DFT results

1. MgMnTe2 (I-42d): DFT-r2SCAN volume of the unit cell 522.9 Å³, number of formula units Z 4, volume per atom 32.68 Å³
2. InAlS3 (P61): DFT-r2SCAN volume of the unit cell 714.6 Å³, number of atoms in the cell 30, volume per atom 23.82 Å³
3. CsRbLi2Te2 (P4mm): ωB97X volume of the unit cell 207.3 Å³, number of formula units Z 1, volume per atom 34.55 Å³
4. CoIn8 (P-62m): PET-OMat-S (machine-learned potential) volume of the unit cell (Z = 1) 220.9 Å³
5. Fr2NaAlSb2 (Ibam): r²SCAN+rVV10 volume of the unit cell (Z = 4) 899.3 Å³
6. Ca2Sn3 (Immm): SOGGA volume of the unit cell 284.2 Å³, number of formula units Z 2
7. Cs2GeI3Cl (Cmc21): r²SCAN+rVV10 volume of the unit cell 1210 Å³, number of atoms in the cell 28, volume per atom 43.21 Å³
8. Ba3Bi2As4 (C2/c): PET-OMAD-S+D3(BJ) (machine-learned potential) volume of the unit cell 1099 Å³, number of atoms in the cell 36
9. Nb3Fe (C2/m): DFT-PBEsol volume of the unit cell 124.8 Å³, number of atoms in the cell 8
10. LaNi4Zn (F-43m): DFT-r2SCAN volume of the unit cell 343.0 Å³, number of formula units Z 4
11. SnWS4 (P-4m2): PET-OMat-S (machine-learned potential) volume of the unit cell (24 atoms) 511.9 Å³
12. Au2Sc2SnS4 (Amm2): r²SCAN+rVV10 volume of the unit cell 1593 Å³, number of formula units Z 8
13. SmOs2 (P63/mmc): PET-OMat-S (machine-learned potential) volume of the unit cell (12 atoms) 224.3 Å³
14. TiRuWN3 (P-6): DFT-PBEsol volume of the unit cell 58.07 Å³, number of atoms in the cell 6
15. Ba3As2Sb (P-62m): PET-OMAD-S+D3(BJ) (machine-learned potential) volume of the unit cell (12 atoms) 424.6 Å³
16. PdIn (Pm-3m): rev-vdW-DF2 volume of the unit cell (Z = 1) 35.22 Å³
17. HgPbSSe (Pmm2): SevenNet-0 (machine-learned potential) volume of the unit cell (4 atoms) 132.0 Å³
18. Lu2RuAl3 (P63/mmc): DFT-r2SCAN volume of the unit cell (12 atoms) 218.8 Å³
19. Ni3AgCu4 (Pmm2): DFT-r2SCAN volume of the unit cell 94.24 Å³, number of formula units Z 1, volume per atom 11.78 Å³
20. Ba4CaNb3O12 (Im-3m): DFT-r2SCAN volume of the unit cell (40 atoms) 577.6 Å³
21. PdNiSi2 (Pmn21): SevenNet-0 (machine-learned potential) (remark: doubtful: it relaxed to a cell whose proportions differ from the given one's by over 8%) volume of the unit cell (Z = 2) 108.3 Å³
22. PdGa5 (P21/m): DFT-r2SCAN volume of the unit cell 213.0 Å³, number of formula units Z 2
23. SrPbAsI (Pmm2): PBE+D3(BJ) volume of the unit cell 181.2 Å³, number of formula units Z 1
24. MoReB (P4/mbm): DFT-PBE volume of the unit cell 143.3 Å³, number of atoms in the cell 12
25. GaB3N2P2 (Pm): PET-MAD-S 1.6 (machine-learned potential) volume of the unit cell (Z = 1) 95.28 Å³
26. Bi2InS4Cl (C2/m): DFT-PBEsol volume of the unit cell (Z = 2) 362.0 Å³
27. palladium diselenide (C2/m): DFT-r2SCAN volume of the unit cell (Z = 6) 371.2 Å³, volume per atom 20.62 Å³
28. ScYAl2N4 (P2/m): PET-MAD-S 1.6 (machine-learned potential) volume of the unit cell (Z = 1) 84.73 Å³
29. Pt5SbTe3Se (R3m): DFT-r2SCAN volume of the unit cell (hexagonal axes) 676.2 Å³, number of formula units Z 3, volume per atom 22.54 Å³
30. MnNi5 (Cmmm): DFT-r2SCAN volume of the unit cell 131.5 Å³, number of atoms in the cell 12
31. RbTlMgF4 (I4mm): DFT-r2SCAN volume of the unit cell (14 atoms) 228.2 Å³
32. zinc-blende iron mononitride (F-43m): DFT-r2SCAN volume of the unit cell 74.52 Å³, number of formula units Z 4, volume per atom 9.315 Å³